Calculated properties

formula  space group  method  result
rhodplumsite (Rh$_{3}$Pb$_{2}$S$_{2}$)  -  r²SCAN  r.m.s. velocity on the Fermi surface 3.33 10⁵ m/s; ω$_{p}$,a 2.80 eV; ω$_{p}$ (E ∥ b) 2.80 eV; c-axis plasma frequency 2.55 eV
CsCl-type OsAl  -  r²SCAN  r.m.s. velocity on the Fermi surface 7.81 10⁵ m/s; ω$_{p}$,a 8.60 eV; ω$_{p}$ (E ∥ b) 8.60 eV; c-axis plasma frequency 8.60 eV
hexagonal Ta$_{2}$CuAl$_{3}$  P6$_{3}$/mmc  r²SCAN  r.m.s. velocity on the Fermi surface 4.52 10⁵ m/s; ω$_{p}$,a 2.02 eV; ω$_{p}$ (E ∥ b) 2.02 eV; c-axis plasma frequency 3.25 eV
trigonal Bi$_{2}$In$_{2}$Te$_{5}$  P-3m1  r²SCAN  r.m.s. velocity on the Fermi surface 5.75 10⁵ m/s; ω$_{p}$,a 3.38 eV; ω$_{p}$ (E ∥ b) 3.38 eV; c-axis plasma frequency 3.10 eV
trigonal Ti$_{2}$NS$_{2}$  P-3m1  r²SCAN  r.m.s. velocity on the Fermi surface 5.50 10⁵ m/s; ω$_{p}$,a 4.77 eV; ω$_{p}$ (E ∥ b) 4.77 eV; c-axis plasma frequency 1.13 eV; average in-plane plasma frequency (r2SCAN) 4.77 eV